Simulation summary

With r²SCAN with HSE06 band edges, we obtain for a Nb dopant on a Hf site (Nb(Hf)) in Hf₂ON₂ in P1 (1a site at (0.0, 0.51, 0.5)) (remark: further charges may be stable) a unpaired electrons (charge +1) of 0.00, a unpaired electrons (charge 0) of 1 and a unpaired electrons (charge -2) of 1.